Computed values

amorphous B₀.₄Mo₀.₃₄W₀.₁₆Ti₀.₁ by r2SCAN meta-GGA (remark: a learned potential made the glass; not converged) => Seebeck coefficient (300 K) -0.9 μV/K